{"compound": "ScInO₃", "space_group": "Cm", "method": "MACE-MPA-0 (machine-learned potential)", "unit cell volume [Å³]": 259.8, "number of atoms in the cell": 20}
{"compound": "Bi₂TiFeO₆", "space_group": "Amm2", "method": "MACE-MPA-0 (machine-learned potential)", "remark": "doubtful: it relaxed to a cell whose proportions differ from the given one's by over 8%", "volume of the conventional unit cell (Z = 2) [Å³]": 319.8, "volume per atom [Å³]": 15.99}
{"compound": "Cs₂PaNp₃O₁₂", "space_group": "P1̄", "method": "r²SCAN", "conventional cell volume [Å³]": 350.5, "number of formula units Z": 1, "volume per atom [Å³]": 19.47}
{"compound": "ScAgSe2", "space_group": "P-3m1", "method": "MACE-MPA-0 (machine-learned potential)", "unit-cell volume (Z = 1) [Å³]": 88.20}
{"compound": "Ag2Zn3O4", "space_group": "R-3m", "method": "r²SCAN", "unit cell volume (hexagonal axes) [Å³]": 778.7, "number of formula units Z": 6}
{"compound": "beta-Si₃N₄", "space_group": "P6₃/m", "method": "SevenNet-0 (machine-learned potential)", "unit cell volume (14 atoms) [Å³]": 148.9}
{"compound": "CdNi₂Ga", "space_group": "P4/mmm", "method": "SevenNet-l3i5 (machine-learned potential)", "unit cell volume [Å³]": 55.22, "number of formula units Z": 1}
{"compound": "GdZnBr₄Cl", "space_group": "P4/n", "method": "r²SCAN", "unit cell volume (14 atoms) [Å³]": 432.2}